DFT results

1. K$_3$AuH$_4$ (space group Pmmn): r²SCAN average volume per atom 18.5 Å^3/atom
2. Bi$_3$AlMo$_2$O$_{12}$ (space group C2/c): r²SCAN average volume per atom 13.6 Å^3/atom